First-principles data

* AgCd2CoF8 (Cmmm): r²SCAN+U mean Bader charge (Ag) 1.13 e, mean Bader charge (Cd) 1.53 e, mean Bader charge (Co) 1.74 e, mean Bader charge (F) -0.74 e
* Mg4IrAu3 (P4/mmm): DFT (r2SCAN) mean Bader charge (Mg) 1.62 e, mean Bader charge (Ir) -1.93 e, mean Bader charge (Au) -1.52 e
* C8H5KO4 (Pca21): r²SCAN+rVV10 mean Bader charge (K) 0.89 e, mean Bader charge (H) 0.19 e, mean Bader charge (C) 0.40 e, mean Bader charge (O) -1.27 e
* LaNi4Si4 (I4/m): DFT (r2SCAN) mean Bader charge (La) 1.52 e, mean Bader charge (Ni) -0.75 e, mean Bader charge (Si) 0.37 e
* MgFeRhPt (F-43m): DFT (r2SCAN) mean Bader charge (Mg) 1.61 e, mean Bader charge (Fe) 0.75 e, mean Bader charge (Rh) -0.87 e, mean Bader charge (Pt) -1.50 e
* W2Mo (Fmmm): DFT (r2SCAN) mean Bader charge (W) -0.06 e, mean Bader charge (Mo) 0.11 e
* ZnAu2GeTe4 (I-42m): r²SCAN+rVV10 mean Bader charge (Zn) 0.56 e, mean Bader charge (Au) -0.27 e, mean Bader charge (Ge) 0.43 e, mean Bader charge (Te) -0.11 e
* Cu2Cd3Cl8 (C2/m): r²SCAN+rVV10 mean Bader charge (Cu) 0.63 e, mean Bader charge (Cd) 1.21 e, mean Bader charge (Cl) -0.61 e
* Sc2Ga2Al3 (C2/m): DFT (r2SCAN) mean Bader charge (Sc) 1.44 e, mean Bader charge (Ga) -1.73 e, mean Bader charge (Al) 0.19 e
* La4P3Cl (Cmmm): r²SCAN+rVV10 mean Bader charge (La) 1.61 e, mean Bader charge (P) -1.83 e, mean Bader charge (Cl) -0.93 e
* InGa5Sn4 (P4/mmm): DFT (r2SCAN) mean Bader charge (In) 0.15 e, mean Bader charge (Ga) -0.04 e, mean Bader charge (Sn) 0.02 e
* Sc2FeGa3 (P-1): DFT (r2SCAN) mean Bader charge (Sc) 1.50 e, mean Bader charge (Fe) -0.55 e, mean Bader charge (Ga) -0.82 e
* CoSeI (Pmmn): r²SCAN+rVV10 mean Bader charge (Co) 0.57 e, mean Bader charge (Se) -0.33 e, mean Bader charge (I) -0.24 e
* Na6CoF8 (Fm-3m): r²SCAN+U mean Bader charge (Na) 0.90 e, mean Bader charge (Co) 1.50 e, mean Bader charge (F) -0.86 e
* CaAu4InGa2 (R-3m): DFT (r2SCAN) mean Bader charge (Ca) 1.47 e, mean Bader charge (Au) -0.83 e, mean Bader charge (In) 0.75 e, mean Bader charge (Ga) 0.55 e
* chalcopyrite zinc germanium nitride: DFT (r2SCAN) mean Bader charge (Zn) 1.12 e, mean Bader charge (Ge) 2.08 e, mean Bader charge (N) -1.60 e
* Sc4Bi2N (I4/mmm): DFT (r2SCAN) mean Bader charge (Sc) 1.45 e, mean Bader charge (Bi) -1.87 e, mean Bader charge (N) -2.05 e
* Co2P5O16 (P2/c): r²SCAN+U mean Bader charge (Co) 1.75 e, mean Bader charge (P) 3.89 e, mean Bader charge (O) -1.43 e
* Ca5Sn3Br16 (Cm): r²SCAN+rVV10 mean Bader charge (Ca) 1.56 e, mean Bader charge (Sn) 1.19 e, mean Bader charge (Br) -0.71 e
* SrY2CrN4 (Cmcm): DFT (r2SCAN) mean Bader charge (Sr) 1.49 e, mean Bader charge (Y) 1.97 e, mean Bader charge (Cr) 1.53 e, mean Bader charge (N) -1.74 e
* RuRhZnGe (F-43m): DFT (r2SCAN) mean Bader charge (Ru) -0.39 e, mean Bader charge (Rh) -0.53 e, mean Bader charge (Zn) 0.52 e, mean Bader charge (Ge) 0.40 e
* Li6Nd(BO3)3 (P21/c): DFT (r2SCAN) mean Bader charge (Li) 0.90 e, mean Bader charge (Nd) 2.26 e, mean Bader charge (B) 2.40 e, mean Bader charge (O) -1.65 e
* CsAuSe2 (P4/mbm): r²SCAN+rVV10 mean Bader charge (Cs) 0.79 e, mean Bader charge (Au) 0.11 e, mean Bader charge (Se) -0.45 e
* SrNiPdAs2 (P4/nmm): DFT (r2SCAN) mean Bader charge (Sr) 1.41 e, mean Bader charge (Ni) -0.02 e, mean Bader charge (Pd) -0.46 e, mean Bader charge (As) -0.46 e